Calculated properties

1. zinc lead telluride (Zn3PbTe4) (space group P-43m): TPSS unit cell volume (Z = 1) 266.0 Å³, volume per atom 33.26 Å³
2. manganese hafnium nitride (MnHfN2) (space group P3m1): DFT (LDA) cell volume V (Z = 1) 41.82 Å³, volume per atom 10.46 Å³